DFT results

r2SCAN+SOC gives Zr4AsP [Imma] a formation energy from the elements of -1.04 eV atom⁻¹.
r2SCAN+U predicts that RbPb2PuBr8 [P2/m] has a formation energy from the elements of -1.50 eV atom⁻¹.
r²SCAN predicts that Sn6Se5 [C2/m] has a formation energy from the elements of -0.26 eV atom⁻¹.
r²SCAN gives La2Cu4Ga3Sn [P-4m2] a formation energy from the elements of -0.48 eV atom⁻¹.
r²SCAN gives a random mixed crystal of BaZrₓSn₁₋ₓO₃ (x = 0.619) [Pm3̄m] a formation energy from the elements of -3.18 eV atom⁻¹.
r²SCAN gives BaNiSi3 [Cmcm] a formation energy from the elements of -0.38 eV atom⁻¹.
r2SCAN+rVV10 predicts that Y₅CoBi₂ intermetallic [Pnma] has a formation energy from the elements of -0.64 eV atom⁻¹.
r2SCAN+rVV10 gives Tl2GaCl9 [C2221] a formation energy from the elements of -1.06 eV atom⁻¹.
LDA predicts that Pb4SeTe3 [Cmmm] has a formation energy from the elements of -0.39 eV atom⁻¹.
r²SCAN predicts that the barium scandium indium nitride Ba₃ScInN₄ [Pnna] has a formation energy from the elements of -0.86 eV atom⁻¹.
r2SCAN+rVV10 gives TiNiSb [F-43m] a formation energy from the elements of -0.56 eV atom⁻¹.
r2SCAN+rVV10 predicts that TlHSO₄ [P2₁/c] has a formation energy from the elements of -1.35 eV atom⁻¹.